Calculated properties

crystal	space group	case	functional	remark	result
HfZrO4	Pc	Ga on Hf's site next to Mg on Hf's site, an ordered alloy	HSE06 hybrid DFT	the host may rearrange around Ga_Hf–Mg_Hf(+1); another spin is within 0.1 eV	M_tot (q = +1) 0 Bohr magnetons
wurtzite GaN	P63mc	Fe on Ga's site next to interstitial Ga	HSE06 hybrid DFT	Fe_Ga–Ga_i(+3) has rearranged away from the named sites	M_tot (q = +3) 5 Bohr magnetons